First-principles data

r²SCAN run on 12R-Cs2NaAlF6, T = 300 K finished: cubic anharmonic force as a percentage of the harmonic force at classical thermal displacements = 20, four-phonon share of heat-carrying phonon scattering in per cent = 12, percentage of κ_lat carried by phonon coherences = 13